DFT results

At the r2SCAN+rVV10, for the best-conducting or the mean polarisation level, cubic barium bismuthate (space group Pm$\bar{3}$m, cubic) shows a photon energy at which the imaginary part of the interband dielectric function reaches 1 (highest-conductivity polarization or polarization average) of 2.83 eV and an energy ħω_pl of the lowest plasma resonance (highest-conductivity or mean polarisation) of 1.82 eV.